Simulation summary

| Crystal | Space group | Method | Optical absorption threshold at 10 per micron [eV] | Reflectance at 589 nm [%] | Index of refraction at 589 nm | Extinction coefficient k at 589 nm | Index of refraction at 193 nm | Extinction coefficient k at 193 nm |
|---|---|---|---|---|---|---|---|---|
| TeSeO$_{4}$ | #26 | LAK | 4.511 | 12.98 | 2.126 | 0.000 | 2.110 | 1.306 |
| PbIn$_{2}$F$_{4}$ | #139 | HSE06 | 2.914 | 18.96 | 2.542 | 0.000 | 1.389 | 0.678 |